Simulation summary

When Cs$_2$RbAg$_2$Br$_7$ in #139 is calculated with r²SCAN+rVV10, the mean Bader basin volume V$_{Bader}$ of Cs is 38.8 Å3, the mean Bader basin volume V$_{Bader}$ of Rb is 28.3 Å3, the mean Bader basin volume V$_{Bader}$ of Ag is 16.9 Å3 and the mean Bader basin volume V$_{Bader}$ of Br is 36.2 Å3.